Sc₄B (space group No. 164); r2SCAN meta-GGA; cell volume V 108.0 Å³; number of formula units Z 1
Li2MgPbS4 (space group I-4); r2SCAN meta-GGA; cell volume V (Z = 2) 365.1 Å³; volume per atom 22.82 Å³
Ca₃NiCu₈ (space group No. 166); r2SCAN meta-GGA; cell volume V (hexagonal axes) 560.2 Å³; number of atoms in the cell 36; volume per atom 15.56 Å³
KBaBiI₆ (space group No. 149); WC; cell volume V (9 atoms) 445.7 Å³
Zr4N4At3I (space group Fmm2); r2SCAN+D3(BJ); cell volume V 1203 Å³; number of formula units Z 4
GeSi₃ (space group No. 31); r2SCAN meta-GGA; cell volume V 166.5 Å³; number of formula units Z 2; volume per atom 20.81 Å³
CsTiTaO₅ (space group No. 62); HSE06 hybrid DFT; cell volume V 500.8 Å³; number of formula units Z 4
Y2S3 (space group P-3m1); DFT-LDA; cell volume V (Z = 1) 109.4 Å³
In₂BiSbSe₄ (space group No. 10); DFT-LDA; cell volume V 208.0 Å³; number of atoms in the cell 8
Y₂Cu₂Sn (space group No. 65); r2SCAN meta-GGA; cell volume V (Z = 2) 212.3 Å³
ordered Hf₀.₅Ti₀.₅C (space group No. 59); DFT (PBEsol); cell volume V 88.82 Å³; number of atoms in the cell 8
AuGaTe₂ (space group No. 122); r2SCAN+rVV10; cell volume V 473.3 Å³; number of formula units Z 4; volume per atom 29.58 Å³
PrPdSb (space group P63/mmc); r2SCAN meta-GGA; cell volume V 149.0 Å³; number of atoms in the cell 6
Hf4AlSi (space group I422); r2SCAN meta-GGA; cell volume V (12 atoms) 232.2 Å³
Ba₃IrTe₅ (space group No. 193); r2SCAN meta-GGA; cell volume V 620.8 Å³; number of atoms in the cell 18
RbLaS₂ (space group No. 166); HSE06 hybrid DFT; cell volume V (hexagonal axes, Z = 3) 369.0 Å³
ordered Zn₀.₂₅Cd₀.₇₅Se₂ (space group No. 148); DFT (PBEsol); cell volume V (hexagonal axes) 829.1 Å³; number of atoms in the cell 36
Cs₂CoVF₆ (space group No. 51); r2SCAN meta-GGA; cell volume V (20 atoms) 361.4 Å³
NbWO4 (space group Cmmm); PET-MAD-S 1.6 (machine-learned potential); cell volume V (Z = 2) 136.3 Å³
Cu₂AlBSe₄ (space group No. 82); r2SCAN meta-GGA; cell volume V (Z = 2) 306.7 Å³; volume per atom 19.17 Å³
ScGaN2 (space group Cmmm); PET-OMAD-S (machine-learned potential); cell volume V (24 atoms) 249.6 Å³
Ti₅C₃Si₂ (space group No. 12); DFT (PBEsol); cell volume V (20 atoms) 241.8 Å³
Th₂AlH₄ (space group No. 140); r2SCAN meta-GGA; cell volume V 379.7 Å³; number of atoms in the cell 28
Nb3Au (space group P4/mmm); r2SCAN meta-GGA; cell volume V 71.33 Å³; number of atoms in the cell 4